Computed values

Ga3AuY4 in Pmm2 was studied in r²SCAN, where its yttrium 4d density of states at the Fermi energy per eV per yttrium atom equals 0.75, its gold 5d density of states at the Fermi energy per eV per gold atom equals 0.067, its gallium 4s density of states at the Fermi energy per eV per gallium atom equals 0.014 and its gallium 4p density of states at the Fermi energy per eV per gallium atom equals 0.35. Within r2SCAN + SOC, TlC3H2S in P-1 is found to have a conductivity-to-relaxation-time ratio (undoped, most conductive direction, 900 K) of 0.00046 ×10¹⁸ per Ω m s, a σ/τ (no doping, second principal direction, T = 900 K) of 0.00029 ×10¹⁸ per Ω m s and an undoped σ/τ along the least conducting axis at 900 K of 0.00012 ×10¹⁸ per Ω m s. Within r²SCAN, Sr3GaAlGe2 in Imm2 is found to have a ΔEf of -0.65 eV atom⁻¹. Within r2SCAN+rVV10, CdGe2O5 in P-1 is found to have a ρ of 6.32 g/cm^3, an energy above the convex hull of competing phases of 9 meV per atom and an energy of cohesion of 4.73 eV atom⁻¹. Within HSE06, Sc2HfO5 in Cmcm is found to have a calculated minimum vertical band gap of 6.677 eV. Within r²SCAN, ZnPtBa2 in Amm2 is found to have a volume per atom of 32.9 Å³/atom. Within r2SCAN+rVV10, AuRbTe2 in P4/mbm is found to have a ΔEf of -0.60 eV atom⁻¹. CaMgO2 in R-3m (-2.4% isotropic strain within the (0001) plane) was studied in r²SCAN, where its static relative permittivity equals 11.6. Within r²SCAN, Al2Au3CuZr2 in P3m1 is found to have a bulk modulus K of 146 GPa. a-W80Cu15P5 was studied in r²SCAN (remark: a learned potential made the glass), where its specific heat capacity in the harmonic approximation at 500 K equals 0.155 kJ/(kg K) and its specific heat capacity in the harmonic approximation at 600 K equals 0.156 kJ/(kg K). The point defect Au_i in melt-quenched amorphous Al40O60 (arithmetic mean over sites) was studied in HSE06 (remark: this method missed its lab check; a learned potential made the glass; often inside a band), where its ε_vert(+2→+3) − E_VBM equals -0.73 eV, its unrelaxed charge transition level, energy below E_CBM, +2 → +3 in the +2 geometry equals 6.19 eV, its ε_vert(+1→+2) − E_VBM equals -0.54 eV and its unrelaxed charge transition level, energy below E_CBM, +1 → +2 in the +1 geometry equals 6.03 eV. InAg2Mg in Fm-3m was studied in r²SCAN, where its n(Ag 4d) per atom summed over filled states equals 9.8, its Ag 4d-band center vs. EF (occupied states) equals -5.61 eV, its n(In 5s) per atom summed over filled states equals 1.4, its In 5s-band center vs. EF (occupied states) equals -6.29 eV, its n(In 5p) per atom summed over filled states equals 3.2 and its In 5p-band center vs. EF (occupied states) equals -3.13 eV. Ca7H12I2 in P-6 was studied in r2SCAN shifted to the HSE06 gap, where its RI at 589 nm (polarization ⊥ c) equals 2.16 and its refractive index along the c axis at 589 nm equals 2.12. BiLi4Rb2Sb in Pmm2 was studied in r2SCAN shifted to the HSE06 gap + SOC, where its calculated absorption onset energy minus bandgap equals 0.38 eV, its direct optical absorption onset E_onset at 10 μm⁻¹ equals 2.25 eV, its absorption coefficient at 589 nm from direct transitions equals 7.4 per μm and its maximum theoretical PV efficiency for a 0.5-micrometer-thick absorber (direct absorption only) equals 22.4 %. Within r2SCAN+U shifted to the HSE06 gap, MnCoO4 in C2/c is found to have a long-wavelength limit of the optical refractive index n∞ of 2.64, an optical dielectric constant of 6.97, a 589 nm refractive index of 2.90, a long-wavelength birefringence of 0.104, a birefringence at 589 nm of 0.145 and a direct optical absorption onset E_onset at 1 μm⁻¹ of 2.69 eV. Within GW (G₀W₀@HSE06), CdIn2GeAs4 in I-42m is found to have a calculated bandgap energy of 0.55 eV. Within r²SCAN, Mg8AlSn7As16 in I-4 is found to have a ΔEf of -0.41 eV atom⁻¹. Within HLE17, CaGe2Te3 in Immm is found to have a calculated minimum vertical band gap of 1.257 eV. NiSe3O9 in Cc was studied in HSE06, where its largest absolute integrated magnetization in any Ni atomic sphere equals 1.74 Bohr magnetons. WO3 in Cmcm was studied in r2SCAN + SOC, where its ni at 900 K equals 4.7e+15 cm⁻³. Within r²SCAN, V4SrO10 in P-1 is found to have an absolute ratio of negative- to positive-Grüneisen mode contributions to thermal expansion at 300 K, calculated with r²SCAN of 5 %, an orientationally averaged coefficient of linear thermal expansion αL at 300 K from fully quasiharmonic r²SCAN calculations of 6.6 ppm/°C and a thermoelastic relaxation strength at 300 K (r2SCAN) of 4.27 parts per thousand. Within r²SCAN, Zr9Cu2P4 in P4/mbm is found to have an unscreened free-carrier plasma energy ħω_p of 2.29 eV, a lowest of the three principal unscreened plasma energies of 1.90 eV, a lowest plasmon energy ħω_pl of 17.89 eV, a solar-weighted absorptance of an optically thick sample of 47 %, a daylight transmission at 10 nm thickness of 28 % and a hyperbolic bandwidth of 0.00 eV. The Mössbauer signal from 193Ir nuclei in Ga2Ir4MgSc in P4/mmm was studied in r²SCAN, where its Ir isomer shift δ (vs. Ir metal) equals -0.67 mm/s. Bi2SbSe4 in C2/m was studied in r2SCAN+rVV10, where its Im ε_inter at ħω = 3 eV equals 20 and its Im ε_inter at ħω = 5 eV equals 7.5.